First-principles data

Calculations on Rb2Sn(OH)6 [R-3] with r²SCAN yield a unit cell volume (hexagonal axes) of 512.1 Å³ and a number of atoms in the cell of 45.
Calculations on CsLiMgS2 [C2/m] with HSE yield a volume of the conventional unit cell of 503.4 Å³, a number of atoms in the cell of 20 and a volume per atom of 25.17 Å³.
Calculations on SnTiSe2Te2 [P3m1] with r²SCAN+D3(BJ) yield a unit cell volume (6 atoms) of 163.0 Å³ and a volume per atom of 27.16 Å³.
Calculations on K2PdO2 [Cmc21] with GGA-PBEsol yield a conventional cell volume (Z = 4) of 325.6 Å³.
With GGA-PBEsol, we obtain for V2FeCu5 [P-4m2] a unit cell volume of 93.46 Å³ and a number of atoms in the cell of 8.
Calculations on CdAg [P4/mmm] with PET-OMat-S (machine-learned potential) yield a conventional cell volume (2 atoms) of 38.93 Å³.
With r²SCAN, we obtain for Ti2Nb2SiB6 [P-6m2] a unit cell volume of 111.0 Å³ and a number of atoms in the cell of 11.
Calculations on Rb2SiO3 [Cmcm] with GGA-PBE yield a cell volume (Z = 4) of 459.4 Å³ and a volume per atom of 19.14 Å³.
Calculations on Cs3SO4Br [P-43m] with r²SCAN yield a unit cell volume (9 atoms) of 277.9 Å³.
Calculations on Ag4InGa5 [Cm] with PET-OMat-S (machine-learned potential) yield a unit cell volume (20 atoms) of 403.4 Å³ and a volume per atom of 20.17 Å³.
Calculations on W2SnS5Te [Cm] with r²SCAN+rVV10 yield a volume of the conventional unit cell of 391.3 Å³ and a number of formula units Z of 2.
With r²SCAN, we obtain for In4AlP5 [I-4m2] a cell volume V of 491.4 Å³ and a number of atoms in the cell of 20.
With MACE-MPA-0+D3(BJ) (machine-learned potential), we obtain for YLuZn2P2O2 [P2/m] a volume of the unit cell (Z = 2) of 255.5 Å³ and a volume per atom of 15.97 Å³.
With r²SCAN+rVV10, we obtain for dilanthanum trisulfide [Cmcm] a volume of the unit cell of 531.8 Å³ and a number of atoms in the cell of 20.
With GGA-PBEsol, we obtain for CaPdBN [P4/nmm] a conventional cell volume of 105.6 Å³, a number of formula units Z of 2 and a volume per atom of 13.20 Å³.
With r²SCAN, we obtain for FeRuP8 [C2] a cell volume of 296.8 Å³ and a number of atoms in the cell of 20.